1. Ca2Ba2P2O [I4/mmm, no. 139], p-type carriers: r2SCAN+SOC (remark: The undoped crystal's own electrons and holes change the coefficient by 10 μV/K or more up to 10¹⁸ per cm³ at 900 K, and the second set's often at heavier doping and lower temperature too. Those values hang on the gap, and on giving electrons and holes the same relaxation time. r2SCAN usually makes a gap too narrow. HSE06 gives these bands a gap of 1.09 eV) Seebeck coefficient at 300 K (doping 1e+18 per cm³) 413 μV/K, Seebeck coefficient at 300 K (doping 1e+19 per cm³) 228 μV/K, Seebeck coefficient at 300 K (doping 1e+20 per cm³) 104 μV/K
2. orthorhombic antiperovskite Ca3AsN, p-type carriers: HSE06+SOC Seebeck coefficient at 300 K (doping 1e+18 per cm³) 417 μV/K, Seebeck coefficient at 300 K (doping 1e+19 per cm³) 233 μV/K, Seebeck coefficient at 300 K (doping 1e+20 per cm³) 96 μV/K, Seebeck coefficient at 300 K (doping 1e+21 per cm³) 34 μV/K
3. InScO3 [R-3, no. 148], p-type carriers: r2SCAN+SOC Seebeck coefficient at 300 K (doping 1e+18 per cm³) 786 μV/K, Seebeck coefficient at 300 K (doping 1e+19 per cm³) 588 μV/K, Seebeck coefficient at 300 K (doping 1e+20 per cm³) 391 μV/K, Seebeck coefficient at 300 K (doping 1e+21 per cm³) 202 μV/K
4. In2BaTe4 [Cccm, no. 66], p-type carriers: r2SCAN+SOC (remark: The undoped crystal's own electrons and holes change the coefficient by 10 μV/K or more up to 10¹⁸ per cm³ at 900 K, and the second set's often at heavier doping and lower temperature too. Those values hang on the gap, and on giving electrons and holes the same relaxation time. r2SCAN usually makes a gap too narrow. HSE06 gives these bands a gap of 1.40 eV) Seebeck coefficient at 300 K (doping 1e+18 per cm³) 555 μV/K, Seebeck coefficient at 300 K (doping 1e+19 per cm³) 358 μV/K, Seebeck coefficient at 300 K (doping 1e+20 per cm³) 172 μV/K, Seebeck coefficient at 300 K (doping 1e+21 per cm³) 45 μV/K
5. Ga2Se2S [Cc, no. 9], p-type carriers: r2SCAN+SOC Seebeck coefficient at 300 K (doping 1e+18 per cm³) 546 μV/K, Seebeck coefficient at 300 K (doping 1e+19 per cm³) 350 μV/K, Seebeck coefficient at 300 K (doping 1e+20 per cm³) 172 μV/K, Seebeck coefficient at 300 K (doping 1e+21 per cm³) 61 μV/K
6. RuNdAsO [P4/nmm, no. 129], p-type carriers: hybrid DFT (HSE06) Seebeck coefficient at 300 K (doping 1e+18 per cm³) 1 μV/K, Seebeck coefficient at 300 K (doping 1e+19 per cm³) 1 μV/K, Seebeck coefficient at 300 K (doping 1e+20 per cm³) 1 μV/K, Seebeck coefficient at 300 K (doping 1e+21 per cm³) 0 μV/K
7. CaBi2O5 [Cmcm], holes: r2SCAN+SOC (remark: The undoped crystal's own electrons and holes change the coefficient by 10 μV/K or more up to 10²¹ per cm³ at 300 K, up to 10²¹ at 600 K and up to 10²¹ at 900 K, and the second set's often at heavier doping and lower temperature too. Those values, of which some even have their sign reversed, hang on the overlap, and on giving electrons and holes the same relaxation time. r2SCAN can close a real gap. HSE06 gives these bands no gap) Seebeck coefficient at 300 K (doping 1e+18 per cm³) -3 μV/K, Seebeck coefficient at 300 K (doping 1e+19 per cm³) -3 μV/K, Seebeck coefficient at 300 K (doping 1e+20 per cm³) -3 μV/K, Seebeck coefficient at 300 K (doping 1e+21 per cm³) -4 μV/K
8. HfSnO4 [Cmmm], holes: r2SCAN+SOC Seebeck coefficient at 300 K (doping 1e+18 per cm³) 568 μV/K, Seebeck coefficient at 300 K (doping 1e+19 per cm³) 370 μV/K, Seebeck coefficient at 300 K (doping 1e+20 per cm³) 184 μV/K, Seebeck coefficient at 300 K (doping 1e+21 per cm³) 57 μV/K
9. Sn2Sr5P6 [Pbam, no. 55], p-type carriers: r2SCAN+SOC (remark: The undoped crystal's own electrons and holes change the coefficient by 10 μV/K or more up to 10¹⁸ per cm³ at 600 K and up to 10¹⁹ at 900 K, and the second set's often at heavier doping and lower temperature too. Those values hang on the gap, and on giving electrons and holes the same relaxation time. r2SCAN usually makes a gap too narrow. HSE06 gives these bands a gap of 1.02 eV) Seebeck coefficient at 300 K (doping 1e+18 per cm³) 567 μV/K, Seebeck coefficient at 300 K (doping 1e+19 per cm³) 368 μV/K, Seebeck coefficient at 300 K (doping 1e+20 per cm³) 171 μV/K, Seebeck coefficient at 300 K (doping 1e+21 per cm³) 22 μV/K
10. KReO4 [I41/a], electrons: r2SCAN+SOC Seebeck coefficient at 300 K (doping 1e+18 per cm³) -646 μV/K, Seebeck coefficient at 300 K (doping 1e+19 per cm³) -448 μV/K, Seebeck coefficient at 300 K (doping 1e+20 per cm³) -254 μV/K, Seebeck coefficient at 300 K (doping 1e+21 per cm³) -93 μV/K
11. mercury indium selenide [I-4, no. 82], p-type carriers: r2SCAN+SOC (remark: The undoped crystal's own electrons and holes change the coefficient by 10 μV/K or more up to 10¹⁸ per cm³ at 900 K, and the second set's often at heavier doping and lower temperature too. Those values hang on the gap, and on giving electrons and holes the same relaxation time. r2SCAN usually makes a gap too narrow. HSE06 gives these bands a gap of 1.33 eV) Seebeck coefficient at 300 K (doping 1e+18 per cm³) 441 μV/K, Seebeck coefficient at 300 K (doping 1e+19 per cm³) 264 μV/K, Seebeck coefficient at 300 K (doping 1e+20 per cm³) 142 μV/K, Seebeck coefficient at 300 K (doping 1e+21 per cm³) 56 μV/K
12. niobium dioxide fluoride [Ima2, no. 46], p-type carriers: HSE06+SOC Seebeck coefficient at 300 K (doping 1e+18 per cm³) 733 μV/K, Seebeck coefficient at 300 K (doping 1e+19 per cm³) 535 μV/K, Seebeck coefficient at 300 K (doping 1e+20 per cm³) 337 μV/K, Seebeck coefficient at 300 K (doping 1e+21 per cm³) 145 μV/K
13. AlInCu2SeS3 [P1, no. 1], mobile electrons: HSE06+SOC Seebeck coefficient at 300 K (doping 1e+18 per cm³) -289 μV/K, Seebeck coefficient at 300 K (doping 1e+19 per cm³) -118 μV/K, Seebeck coefficient at 300 K (doping 1e+20 per cm³) -32 μV/K
14. Ga4GeSb2Se [I-42m], holes: r2SCAN+SOC (remark: The undoped crystal's own electrons and holes change the coefficient by 10 μV/K or more up to 10¹⁹ per cm³ at 600 K and up to 10¹⁹ at 900 K, and the second set's often at heavier doping and lower temperature too. Those values, of which some even have their sign reversed, hang on the gap, and on giving electrons and holes the same relaxation time. r2SCAN usually makes a gap too narrow. HSE06 gives these bands a gap of 0.58 eV) Seebeck coefficient at 300 K (doping 1e+18 per cm³) 376 μV/K, Seebeck coefficient at 300 K (doping 1e+19 per cm³) 213 μV/K, Seebeck coefficient at 300 K (doping 1e+20 per cm³) 92 μV/K, Seebeck coefficient at 300 K (doping 1e+21 per cm³) 36 μV/K
15. TaGaCaO5 [C2/c, no. 15], p-type carriers: HSE06+SOC Seebeck coefficient at 300 K (doping 1e+18 per cm³) 695 μV/K, Seebeck coefficient at 300 K (doping 1e+19 per cm³) 497 μV/K, Seebeck coefficient at 300 K (doping 1e+20 per cm³) 301 μV/K, Seebeck coefficient at 300 K (doping 1e+21 per cm³) 124 μV/K
16. 3R-tungsten(IV) sulfide, p-type carriers: r2SCAN+SOC (remark: The undoped crystal's own electrons and holes change the coefficient by 10 μV/K or more up to 10¹⁸ per cm³ at 900 K, and the second set's often at heavier doping and lower temperature too. Those values hang on the gap, and on giving electrons and holes the same relaxation time. r2SCAN usually makes a gap too narrow. HSE06 gives these bands a gap of 1.45 eV) Seebeck coefficient at 300 K (doping 1e+18 per cm³) 440 μV/K, Seebeck coefficient at 300 K (doping 1e+19 per cm³) 247 μV/K, Seebeck coefficient at 300 K (doping 1e+20 per cm³) 88 μV/K, Seebeck coefficient at 300 K (doping 1e+21 per cm³) 32 μV/K
17. Zn3P2S8 [P-4n2, no. 118], mobile electrons: HSE06+SOC Seebeck coefficient at 300 K (doping 1e+18 per cm³) -530 μV/K, Seebeck coefficient at 300 K (doping 1e+19 per cm³) -333 μV/K, Seebeck coefficient at 300 K (doping 1e+20 per cm³) -150 μV/K
18. AuLuSi [P-6m2, no. 187], mobile electrons: HSE06+SOC Seebeck coefficient at 300 K (doping 1e+18 per cm³) -9 μV/K, Seebeck coefficient at 300 K (doping 1e+19 per cm³) -9 μV/K, Seebeck coefficient at 300 K (doping 1e+20 per cm³) -11 μV/K, Seebeck coefficient at 300 K (doping 1e+21 per cm³) -17 μV/K
19. Ruddlesden–Popper TiPrNaO4, p-type carriers: hybrid DFT (HSE06) Seebeck coefficient at 300 K (doping 1e+18 per cm³) 731 μV/K, Seebeck coefficient at 300 K (doping 1e+19 per cm³) 533 μV/K, Seebeck coefficient at 300 K (doping 1e+20 per cm³) 338 μV/K, Seebeck coefficient at 300 K (doping 1e+21 per cm³) 163 μV/K
20. RbCu3S2 [C2/m], electrons: HSE06+SOC Seebeck coefficient at 300 K (doping 1e+18 per cm³) -335 μV/K, Seebeck coefficient at 300 K (doping 1e+19 per cm³) -154 μV/K, Seebeck coefficient at 300 K (doping 1e+20 per cm³) -44 μV/K
21. chalcopyrite copper indium disulfide, p-type carriers: r2SCAN+SOC (remark: The undoped crystal's own electrons and holes change the coefficient by 10 μV/K or more up to 10¹⁹ per cm³ at 600 K and up to 10²⁰ at 900 K, and the second set's often at heavier doping and lower temperature too. Those values, of which some even have their sign reversed, hang on the gap, and on giving electrons and holes the same relaxation time. r2SCAN usually makes a gap too narrow. HSE06 gives these bands a gap of 1.19 eV) Seebeck coefficient at 300 K (doping 1e+18 per cm³) 600 μV/K, Seebeck coefficient at 300 K (doping 1e+19 per cm³) 406 μV/K, Seebeck coefficient at 300 K (doping 1e+20 per cm³) 226 μV/K, Seebeck coefficient at 300 K (doping 1e+21 per cm³) 80 μV/K
22. NiGeS3 [C2/m, no. 12], p-type carriers: r2SCAN+SOC (remark: The undoped crystal's own electrons and holes change the coefficient by 10 μV/K or more up to 10¹⁹ per cm³ at 900 K, and the second set's often at heavier doping and lower temperature too. Those values, of which some even have their sign reversed, hang on the gap, and on giving electrons and holes the same relaxation time. r2SCAN usually makes a gap too narrow) Seebeck coefficient at 300 K (doping 1e+18 per cm³) 650 μV/K, Seebeck coefficient at 300 K (doping 1e+19 per cm³) 453 μV/K, Seebeck coefficient at 300 K (doping 1e+20 per cm³) 263 μV/K, Seebeck coefficient at 300 K (doping 1e+21 per cm³) 118 μV/K
23. AlGaCu2Te4 [I-42m, no. 121], mobile electrons: HSE06+SOC Seebeck coefficient at 300 K (doping 1e+18 per cm³) -362 μV/K, Seebeck coefficient at 300 K (doping 1e+19 per cm³) -179 μV/K, Seebeck coefficient at 300 K (doping 1e+20 per cm³) -58 μV/K
24. PdLa2BaO5 [P4/mbm, no. 127], p-type carriers: r2SCAN+SOC Seebeck coefficient at 300 K (doping 1e+18 per cm³) 741 μV/K, Seebeck coefficient at 300 K (doping 1e+19 per cm³) 542 μV/K, Seebeck coefficient at 300 K (doping 1e+20 per cm³) 345 μV/K, Seebeck coefficient at 300 K (doping 1e+21 per cm³) 153 μV/K